Simulation summary

1. perovskite potassium tantalate, under biaxial strain of +2% in the (110) plane: DFT (LDA) average electron effective mass 0.39 m_e [measured: unstrained KTaO3 (perovskite, Pm-3m): electron mass = 0.8 m_e (density-of-states, Seebeck coefficient)]
2. Ga1 Nb1 O6 Sr2 (C2/m, #12): DFT-r2SCAN EFG V_zz (Sr) -1.46 ×10²¹ V/m², quadrupole asymmetry parameter for strontium 0.47, absolute value of the nuclear quadrupole coupling constant of strontium 10.8 MHz, position of the highest-frequency peak in the strontium NQR spectrum 1.76 MHz, EFG V_zz (Ga) 0.21 ×10²¹ V/m², quadrupole asymmetry parameter for gallium 0.27
3. SnWO4 (I41/a), (101) surface: DFT-r2SCAN VBM depth below vacuum 5.98 eV
4. NbVO4 (C2): r2SCAN+U V local moment 1.54 Bohr magnetons